Computed values

When orthorhombic Zn3O2Se in Pca21, no. 29 is calculated with r²SCAN+rVV10, the total spin moment is 0.00 μB per formula unit. When tetragonal CdCa3 in P42/n, no. 86 is calculated with DFT (PBEsol), the total spin moment is 0.00 μB per formula unit. When orthorhombic Al2CaO4 in Pna21, no. 33 is calculated with r2SCAN meta-GGA, the total spin moment is 0.00 μB per formula unit. When monoclinic V2TiUO10 in C2/c, no. 15 is calculated with r2SCAN meta-GGA, the total spin moment is 0.00 μB per formula unit. When trigonal Cr3Ta3C2N4 in P3m1, no. 156 is calculated with MS-B86bl (remark: another spin order may be lower), the total spin moment is 6.90 μB per formula unit. We ran r2SCAN meta-GGA on NaBa3Tc2O9 in P-3m1 and found that its total spin moment is 0.00 μB per formula unit. We ran r2SCAN meta-GGA on trigonal Ti4La4SrO15 in P-3c1, no. 165 and found that its total spin moment is 0.00 μB per formula unit. We ran DFT (PBEsol) on tetragonal MnLuNO in P4/mmm, no. 123 (remark: not the ground state) and found that its total spin moment is 4.47 μB per formula unit. We ran r2SCAN meta-GGA on tetragonal Al2Co3 in P4/mmm, no. 123 (remark: doubtful; another spin order may be lower) and found that its total spin moment is 2.60 μB per formula unit. We ran r²SCAN+rVV10 on NaCl-type BiY and found that its total spin moment is 0.00 μB per formula unit. We ran r2SCAN meta-GGA on monoclinic Ta2SmLaO8 in P2, no. 3 (remark: 4f moments left out) and found that its total spin moment is 0.00 μB per formula unit. We ran r2SCAN meta-GGA on orthorhombic Cu4Tm3Ge4 in Immm, no. 71 (remark: 4f moments left out) and found that its total spin moment is 0.00 μB per formula unit. We ran r2SCAN meta-GGA on tetragonal HfZn2O4 in P4122, no. 91 and found that its total spin moment is 0.00 μB per formula unit. We ran r²SCAN+rVV10 on SiO2 in I4/m and found that its total spin moment is 0.00 μB per formula unit. We ran r²SCAN+rVV10 on γ-InSe in R3m, no. 160 and found that its total spin moment is 0.00 μB per formula unit. We ran r2SCAN meta-GGA on trigonal KEuS2O8 in P-3m1, no. 164 and found that its total spin moment is 6.0 μB per formula unit. When monoclinic Al2LiBrCl6 in Cc, no. 9 is calculated with r²SCAN+rVV10, the total spin moment is 0.00 μB per formula unit. We ran HISS on Co2Pt2Ni5 in C2/m and found that its total spin moment is 9.20 μB per formula unit. We ran r²SCAN+U on monoclinic NpSrK2O4 in P2/m, no. 10 and found that its total spin moment is 3.00 μB per formula unit. When orthorhombic ZnNi3Gd3 in Cmcm, no. 63 is calculated with PBE+U (remark: another spin order may be lower), the total spin moment is 22.0 μB per formula unit. When inverse Heusler CoMn2Ge is calculated with MS-PBEl (remark: doubtful), the total spin moment is 3.0 μB per formula unit. When cubic Cu7Mn in Fm-3m, no. 225 is calculated with r2SCAN meta-GGA, the total spin moment is 0.00 μB per formula unit. We ran optB86b-vdW on rhombohedral In2HgTe4 in R-3m, no. 166 and found that its total spin moment is 0.00 μB per formula unit. We ran r²SCAN+D4 on orthorhombic TiOCl2 in Immm, no. 71 and found that its total spin moment is 0.00 μB per formula unit. When La2MgIr in Fm-3m is calculated with DFT (PBE), the total spin moment is 0.00 μB per formula unit. When cubic Pd2MnLi in Fm-3m, no. 225 is calculated with r2SCAN meta-GGA, the total spin moment is 4.65 μB per formula unit. We ran r²SCAN+rVV10 on tetragonal RbBF4 in I-42m, no. 121 and found that its total spin moment is 0.00 μB per formula unit. We ran r²SCAN+rVV10 on rhombohedral Ca3SrO4 in R-3m, no. 166 and found that its total spin moment is 0.00 μB per formula unit. We ran HSE06 hybrid DFT on perovskite SrGeO3 and found that its total spin moment is 0.00 μB per formula unit. When tetragonal ZnHgSi2P4 in I-4, no. 82 is calculated with HSE06 hybrid DFT, the total spin moment is 0.00 μB per formula unit. We ran r²SCAN+rVV10 on monoclinic BeCO3 in Cc, no. 9 and found that its total spin moment is 0.00 μB per formula unit. When Zr2GeO2 in Pmmn is calculated with r2SCAN meta-GGA, the total spin moment is 0.00 μB per formula unit.